{"formula": "CaZn2Cl6", "sg": "C2/m, no. 12", "xc": "r²SCAN+rVV10", "E_above_hull [meV/atom]": 44, "E_coh [eV per atom]": 3.34, "density ρ [g/cm³]": 2.71}
{"formula": "Tl2FePd3S6", "sg": "P-3m1, no. 164", "xc": "DFT-r2SCAN", "E_above_hull [meV/atom]": 32, "E_coh [eV per atom]": 3.71, "density ρ [g/cm³]": 6.37, "formation energy with SOC [eV per atom]": -0.444}
{"formula": "C14H12Cl4Sn", "sg": "C2/c", "xc": "r²SCAN+rVV10", "E_above_hull [meV/atom]": 167, "E_coh [eV per atom]": 4.82, "density ρ [g/cm³]": 1.96, "formation energy with SOC [eV per atom]": -0.148}
{"formula": "YTeO4F", "sg": "C2/m", "xc": "DFT-r2SCAN", "E_above_hull [meV/atom]": 126, "E_coh [eV per atom]": 4.94, "density ρ [g/cm³]": 4.42, "formation energy with SOC [eV per atom]": -2.270}
{"formula": "Bi5Al3Cl12", "sg": "R-3c, no. 167", "xc": "r²SCAN+rVV10", "E_above_hull [meV/atom]": 16, "E_coh [eV per atom]": 3.33, "density ρ [g/cm³]": 4.33, "formation energy with SOC [eV per atom]": -1.353}
{"formula": "RbSbO(OH)4", "sg": "P-1, no. 2", "xc": "DFT-r2SCAN", "E_above_hull [meV/atom]": 0.0, "E_coh [eV per atom]": 3.84, "density ρ [g/cm³]": 3.81, "formation energy with SOC [eV per atom]": -1.397}
{"formula": "SrGdCoO4", "sg": "I4mm, no. 107", "xc": "r²SCAN+U", "E_above_hull [meV/atom]": 18, "density ρ [g/cm³]": 7.20}
{"formula": "LaSi", "sg": "Cmcm", "xc": "DFT-r2SCAN", "E_above_hull [meV/atom]": 0.0, "E_coh [eV per atom]": 5.11, "density ρ [g/cm³]": 5.37, "measured": "LaSi (orthorhombic, Pnma): density = 5.386 g/cm³ (X-ray density)"}
{"formula": "Ra2Sr2Sb2O", "sg": "I4/mmm", "xc": "r²SCAN+rVV10", "E_above_hull [meV/atom]": 0.0, "E_coh [eV per atom]": 4.05, "density ρ [g/cm³]": 6.15, "formation energy with SOC [eV per atom]": -1.812}
{"formula": "CaMn2As2", "sg": "P-3m1, no. 164", "xc": "DFT-r2SCAN", "E_above_hull [meV/atom]": 0.0, "E_coh [eV per atom]": 3.77, "density ρ [g/cm³]": 4.62}
{"formula": "TlGe2Se4", "sg": "Cm, no. 8", "xc": "r²SCAN+rVV10", "E_above_hull [meV/atom]": 3, "E_coh [eV per atom]": 3.40, "density ρ [g/cm³]": 5.56, "formation energy with SOC [eV per atom]": -0.333}
{"formula": "Cs2Ca3F8", "sg": "C2/m, no. 12", "xc": "DFT-r2SCAN", "E_above_hull [meV/atom]": 90, "E_coh [eV per atom]": 4.89, "density ρ [g/cm³]": 3.18}
{"formula": "CePtSb", "sg": "F-43m, no. 216", "xc": "r²SCAN+rVV10", "E_above_hull [meV/atom]": 14, "E_coh [eV per atom]": 5.64, "density ρ [g/cm³]": 9.96, "formation energy with SOC [eV per atom]": -1.197}
{"formula": "CuScSnTe3", "sg": "P21/m", "xc": "r²SCAN+rVV10", "E_above_hull [meV/atom]": 50, "E_coh [eV per atom]": 3.88, "density ρ [g/cm³]": 6.21, "formation energy with SOC [eV per atom]": -0.652}
{"formula": "BaLaAgTe2S", "sg": "Cmcm", "xc": "r²SCAN+rVV10", "E_above_hull [meV/atom]": 20, "E_coh [eV per atom]": 4.65, "density ρ [g/cm³]": 6.03, "formation energy with SOC [eV per atom]": -1.691}
{"formula": "RbAgPtCl6", "sg": "P312, no. 149", "xc": "r²SCAN+rVV10", "E_above_hull [meV/atom]": 87, "E_coh [eV per atom]": 3.05, "density ρ [g/cm³]": 3.75, "formation energy with SOC [eV per atom]": -1.056}
{"formula": "NiNpSn2O8", "sg": "Cmmm, no. 65", "xc": "r²SCAN+U", "E_above_hull [meV/atom]": 47, "density ρ [g/cm³]": 7.38, "formation energy with SOC [eV per atom]": -2.202}
{"formula": "Ba2GdInSe5", "sg": "Cmc21", "xc": "r²SCAN+rVV10", "E_above_hull [meV/atom]": 0.0, "E_coh [eV per atom]": 4.69, "density ρ [g/cm³]": 5.81}
{"formula": "KTl2LaCl6", "sg": "P21/c", "xc": "r²SCAN+rVV10", "E_above_hull [meV/atom]": 59, "E_coh [eV per atom]": 3.83, "density ρ [g/cm³]": 4.17, "formation energy with SOC [eV per atom]": -2.020}
{"formula": "TbErAc2O6", "sg": "P2_1/c, no. 14", "xc": "DFT-r2SCAN", "remark": "4f levels left out", "E_above_hull [meV/atom]": 0.0, "density ρ [g/cm³]": 9.15}
{"formula": "CuBe2GaSe4", "sg": "I-42m", "xc": "DFT-r2SCAN", "E_above_hull [meV/atom]": 26, "E_coh [eV per atom]": 3.79, "density ρ [g/cm³]": 5.00}
{"formula": "CuCoFeF6", "sg": "P4_2nm, no. 102", "xc": "r²SCAN+U", "E_above_hull [meV/atom]": 27, "density ρ [g/cm³]": 4.63}
{"formula": "CsRbAt2O6", "sg": "Pm", "xc": "DFT-r2SCAN", "E_above_hull [meV/atom]": 4, "density ρ [g/cm³]": 6.56, "formation energy with SOC [eV per atom]": -0.870}
{"formula": "K2IF7", "sg": "C2/c", "xc": "DFT-r2SCAN", "E_above_hull [meV/atom]": 0.0, "E_coh [eV per atom]": 3.16, "density ρ [g/cm³]": 3.48, "formation energy with SOC [eV per atom]": -2.238}